DFT results

| Formula | Space group | Method | Remark | Result |
|---|---|---|---|---|
| Li3IrPd4Zn4In4 | #225 | rev-vdW-DF2 | - | unit cell volume 2026 Å³; number of atoms in the cell 128 |
| SrPb5Br12 | #12 | r2SCAN+rVV10 | - | unit-cell volume 1272 Å³; number of formula units Z 2 |
| CaAgBi | #186 | HSE06 | - | unit cell volume 160.8 Å³; number of formula units Z 2; volume per atom 26.81 Å³ |
| C40 VSi2 | - | r2SCAN+rVV10 | - | unit cell volume 112.0 Å³; number of atoms in the cell 9 |
| Sr2Pb2As3Cl3 | #8 | MACE-MPA-0 (machine-learned potential) | - | cell volume (Z = 2) 607.2 Å³; volume per atom 30.36 Å³ |
| HgCdBr2 | #166 | r2SCAN+rVV10 | - | unit cell volume (hexagonal axes) 370.1 Å³; number of formula units Z 3 |
| olivine FePO4 | Pnma | r2SCAN | not the ground state | cell volume V 264.4 Å³; number of formula units Z 4 |
| TiNi4 | #87 | vdW-DF3-opt2 | - | conventional cell volume 113.3 Å³; number of formula units Z 2; volume per atom 11.33 Å³ |
| Ag2Se | #225 | PET-OMAD-S (machine-learned potential) | - | unit cell volume 248.4 Å³; number of atoms in the cell 12 |
| GaSbP2 | #156 | PET-OMat-S (machine-learned potential) | - | conventional cell volume (Z = 2) 211.2 Å³; volume per atom 26.40 Å³ |
| TiSn3S6Se2 | #12 | PBEsol | - | volume of the unit cell (Z = 2) 552.0 Å³ |
| Mg2Zn4S2TeSe3 | #5 | PBEsol | - | volume of the unit cell (24 atoms) 559.8 Å³ |
| WCr4Mo2 | #166 | SG4 | - | unit cell volume (hexagonal axes, Z = 3) 275.5 Å³; volume per atom 13.12 Å³ |
| C6H22B10Ge2 | #13 | r2SCAN+rVV10 | - | unit cell volume 723.2 Å³; number of formula units Z 2 |
| Cr2Mn3Ga | #123 | r2SCAN | - | unit-cell volume 86.16 Å³; number of formula units Z 1 |
| Y8IrAu2 | #12 | r2SCAN | - | conventional cell volume (22 atoms) 588.3 Å³; volume per atom 26.74 Å³ |
| Gd2Zn2O2S3 | #119 | PBE | - | unit cell volume (18 atoms) 331.9 Å³; volume per atom 18.44 Å³ |
| FeN | F-43m | r2SCAN | - | volume of the conventional unit cell 87.28 Å³; number of atoms in the cell 8; volume per atom 10.91 Å³ |
| Sc2Au3Ag | #99 | PET-OMat-S (machine-learned potential) | - | unit cell volume (Z = 1) 112.6 Å³ |
| Al2Ir | Pmmm | optB86b-vdW | - | unit cell volume (6 atoms) 86.00 Å³ |
| trippkeite (CuAs2O4) | - | r2SCAN0 | - | conventional cell volume 408.5 Å³; number of formula units Z 4 |
| GeSn | #225 | LDA | - | unit cell volume 180.2 Å³; number of formula units Z 4 |
| MgNb2O6 | #14 | SevenNet-0+D3(BJ) (machine-learned potential) | - | cell volume V 417.0 Å³; number of formula units Z 4 |
| Mg2NbZn3 | #123 | MACE-MPA-0 (machine-learned potential) | doubtful: it relaxed to a cell whose proportions differ from the given one's by over 8% | conventional cell volume (6 atoms) 101.6 Å³ |
| Pb5HgSe5Te | #156 | LDA | - | unit cell volume (12 atoms) 398.6 Å³ |
| In2VO5 | #63 | r2SCAN | - | volume of the conventional unit cell (32 atoms) 420.5 Å³; volume per atom 13.14 Å³ |
| CdSiN2 | #122 | r2SCAN | - | unit-cell volume 188.0 Å³; number of formula units Z 4 |
| beta-Ag2Te | P21/c | r2SCAN+D4 | - | unit-cell volume 271.4 Å³; number of formula units Z 4 |
| CrB-type CaSi | #63 | PBE | - | unit cell volume 189.5 Å³; number of formula units Z 4 |
| RbSb | P21/c | r2SCAN+rVV10 | - | cell volume 662.1 Å³; number of atoms in the cell 16 |
| TaNbNi2Al4 | Cm | PBEsol | - | cell volume V 230.6 Å³; number of formula units Z 2; volume per atom 14.41 Å³ |
| In2AlAs2Sb | #44 | PBE+D3(BJ) | - | cell volume 342.9 Å³; number of formula units Z 2 |